Calculated properties

crystal & symmetry & case & theory & remark & result \\
\hline
Al2SbAs & P-4m2 & - & r²SCAN+rVV10 & - & mean on site force constant (Al) 145 N/m; mean on site force constant (Sb) 165 N/m; mean on site force constant (As) 155 N/m \\
Cu$_2$Ta$_5$V$_5$ & Pmma & (2,2) superlattice & HSE06 & - & calculated band gap 0.0 eV \\
Be2Sn2As3P & C2 & As vacancy, site 2a at 0 0.8 0 & r²SCAN with HSE06 band edges & - & zero phonon line (electron capture at charge +1) 0.80 eV; relaxation energy (electron capture at charge +1) 0.20 eV; mean phonon energy (electron capture at charge +1) 29 meV; lower bound on the Huang Rhys factor (electron capture at charge +1) 7.0; classical barrier to nonradiative capture (electron capture at charge +1) 0.44 eV; emission peak if radiative (electron capture at charge +1) 0.59 eV \\
Au2SiSb & R3m & - & PBEsol & without LO-TO splitting & highest zone-center phonon 219 cm⁻¹ \\